HSE06 run on LiVO(PO4)·2H2O [Cmce] finished: calculated VBM–CBM gap = 3.90 eV